Simulation summary

- InSe [P6₃mc]: PBEsol unit cell volume 123.1 Å³, number of formula units Z 2, volume per atom 30.78 Å³